Computed values

L21 ScCo2Ge by r2SCAN => magnetic moment 0.00 μB per formula unit
Mn4Co3 (space group R-3) by r2SCAN => magnetic moment per formula unit 13.08 μB
Li3Sr3Ni4N4 (space group Immm) by r2SCAN => net moment per formula unit 0.00 μB
BaGeCl4 (space group P2_1) by vdW-DF-cx => magnetic moment 0.00 μB/formula unit
SbB4As3O16 (space group P-4) by r2SCAN => total spin moment 0.00 μB/formula unit
K2BaMo2O8 (space group R-3m) by r2SCAN+rVV10 => magnetic moment 0.00 μB/formula unit
Gd2IrO5 (space group C2/m) by r2SCAN+rVV10 (remark: the magnetic order is undecided) => magnetic moment 0.00 μB per formula unit
Y3RhSe2 (space group Immm) by r2SCAN => net moment per formula unit 0.00 μB
lithium hexachloroiridate(IV) (Li2IrCl6) (space group R-3) by r2SCAN+D3(BJ) => magnetic moment per formula unit 1.00 μB
Ni5In (space group Cmmm) by optB88-vdW => magnetic moment per formula unit 1.38 μB
cubic titanium disulfide by r2SCAN+rVV10 => net magnetic moment 0.00 μB/formula unit
FeB-type zirconium monogermanide by r2SCAN => magnetic moment 0.00 μB per formula unit
LiTiSi2O6 (space group C2/c) by r2SCAN+U (remark: the magnetic order is undecided) => magnetic moment per formula unit 1.0 μB
BNH (space group P3m1) by r2SCAN+D4 => net magnetic moment 0.00 μB/formula unit
AgTiCo6C2 (space group P4/mmm) by r2SCAN (remark: another spin order may be lower) => magnetic moment 5.91 μB per formula unit
BaHCl (space group P4/nmm) by r2SCAN+rVV10 => net moment 0.00 μB/formula unit